Simulation summary

BaMg15Se8S8 in Fmm2, no spin by r²SCANh -> cell volume per atom 25.3 Å^3/atom
Rb2TeO2F4 in I4/m by r²SCAN+D4 -> E_f -2.25 eV atom⁻¹
PdInIrO6 in P-31c by r2SCAN -> E_f -0.94 eV atom⁻¹
PbAs2O6 in P-31m, germanium dopant on an arsenic site (GeAs) by a hydrogen-like model (on r²SCAN+rVV10's band mass) (remark: a hydrogen-like estimate) -> deepest defect level measured from the nearest band edge 0.03 eV, dopant acceptor ionization energy E_A − E_V 0.03 eV
MgGa2Ge in P4/mmm by PET-OMAD-S (machine-learned potential) (remark: without LO-TO splitting) -> highest-frequency Γ mode without LO–TO splitting 222 cm^-1
Ac2Pd2Au in Cmmm by r2SCAN -> theoretical band gap including spin-orbit coupling 0.00 eV
La2AgCuO2Te2 in P-4m2 by r2SCAN (remark: signs depend on the cell's orientation) -> ionic Pockels tensor component r13^ion 1.55 pm/V, ionic Pockels tensor component r51^ion -1.05 pm/V
Hf0.75Sn0.25O2 in P21/c, random alloy by r2SCAN -> average nearest-neighbor distance d(Hf–O) 2.15 Å, average nearest-neighbor distance d(Sn–O) 2.16 Å
Rb2PaWO6 in Fm-3m by r2SCAN -> reflectivity for light of wavelength 450 nm 12 %, reflectivity for light of wavelength 550 nm 9 %, reflectivity for light of wavelength 633 nm 6 %, reflectivity for light of wavelength 650 nm 6 %
Fe6AlSn in P4/mmm by PBEsol -> cell volume per atom 12.1 Å^3/atom
chalcopyrite MgGeP2, (100) in-plane biaxial strain of +1% by PBEsol -> lowest optical phonon frequency at Γ (imaginary shown as negative) 99.54 cm^-1
Ca5Mg6 in C2/m by r2SCAN -> Drude plasma energy ħΩ_p 3.81 eV, Fermi velocity v_F (rms) 5.17 ×10⁵ m/s, ρλ 19.4 ×10⁻¹⁶ Ω m², smallest principal plasma frequency 3.63 eV, maximum plasma frequency 3.98 eV, resistivity–mean free path product along the best axis 17.4 ×10⁻¹⁶ Ω m²
Y2PdAu3 in Pmm2 by r2SCAN -> CIE 1976 lightness 74, a* value 4, b* (CIELAB color) 10, C*_ab 10
ordered Ta0.25Nb0.75C in Cmmm by r2SCAN -> imaginary part of the dielectric constant due to interband transitions at 0.5 eV 31, imaginary part of the dielectric constant due to interband transitions at 0.75 eV 30, imaginary part of the dielectric constant due to interband transitions at 1 eV 12, imaginary part of the dielectric constant due to interband transitions at 1.25 eV 8.7, imaginary part of the dielectric constant due to interband transitions at 1.5 eV 9.0, imaginary part of the dielectric constant due to interband transitions at 2 eV 9.1
MgSn(BO3)2 in R-3, Ho on Mg's site, in the growth that favours it most by r²SCAN with HSE06 band edges -> defect formation enthalpy with the Fermi energy at midgap 0.22 eV
PoAlGaSe4 in I-4 by r²SCAN+D4 -> cell volume per atom 26.7 Å^3/atom
K2AgSbS4 in Pnn2, silicon dopant on an antimony site (SiSb), in the growth limit that most favours this defect by r²SCAN+rVV10 with HSE06 band edges (remark: further charges may be stable) -> ΔE_f(q = +1) with the Fermi energy at the VBM 1.11 eV, ΔE_f(q = 0) with the Fermi energy at the VBM 0.51 eV, ΔE_f(q = -1) with the Fermi energy at the VBM 1.27 eV
Pb2(BO3)Br in P321, promethium dopant on a lead site (PmPb) by r²SCAN with HSE06 band edges -> 300 K emission peak width (FWHM) for capture of a VBM hole by the 0 charge state 0.68 eV
Pd3Ge2 in Cmcm by r2SCAN -> E_f -0.44 eV atom⁻¹
InGaZnO4 in P2/m, complex formed by a magnesium dopant on a zinc site and a zinc vacancy defect (MgZn–VZn), chemically ordered alloy by r2SCAN (remark: the host may rearrange around Mg_Zn–v_Zn(+1); a lower state of Mg_Zn–v_Zn(+1) may be missing; the host may rearrange around v_Zn(+1); a lower state of v_Zn(+1) may be missing) -> E_b (positive means attraction) for (Mg_Zn–Vac_Zn)[+] formed from Mg_Zn[0] + Vac_Zn[+] 0.06 eV
Ir2Ni4GaSi in P-4m2, In substituting for Si, 1 in 4 by r2SCAN -> unit-cell parameter a 3.808 Å, length of lattice vector c 6.788 Å, avg. dopant–NN distance (12 neighbors) 2.642 Å, volume change per atom 2.231 %
ZnGaON in Pca21, silicon dopant on a gallium site (SiGa) by r²SCAN with HSE06 band edges (remark: further charges may be stable) -> donor level (+/0) above E_v 2.65 eV, donor level (+/0) below E_c 0.03 eV
Cu5NiS4 in Pmmn by r2SCAN -> product of resistivity and electron mean free path along the least favourable axis 36.0 ×10⁻¹⁶ Ω m²
Hf5Al3N in P63/mcm, dilute-limit Co incorporation by r2SCAN (remark: it replaces Hf; with a chemical potential of -0.28 eV for the replaced atom) -> enthalpy of dissolution of the solute from its elemental form -0.01 eV